With HSE06 with spin–orbit coupling, we obtain for mobile electrons in MoSc$_{2}$O$_{6}$ [P4$_{2}$/mnm] a Seebeck coefficient S at T = 600 K and doping concentration 1e+18 cm⁻³ of -736 μV/K, a Seebeck coefficient S at T = 600 K and doping concentration 1e+19 cm⁻³ of -538 μV/K, a Seebeck coefficient S at T = 600 K and doping concentration 1e+20 cm⁻³ of -341 μV/K and a Seebeck coefficient S at T = 600 K and doping concentration 1e+21 cm⁻³ of -156 μV/K. Calculations on holes in SnI2 [C2/m] with HSE06 with spin–orbit coupling yield a Seebeck coefficient S at T = 600 K and doping concentration 1e+18 cm⁻³ of 619 μV/K, a Seebeck coefficient S at T = 600 K and doping concentration 1e+19 cm⁻³ of 422 μV/K, a Seebeck coefficient S at T = 600 K and doping concentration 1e+20 cm⁻³ of 235 μV/K and a Seebeck coefficient S at T = 600 K and doping concentration 1e+21 cm⁻³ of 83 μV/K.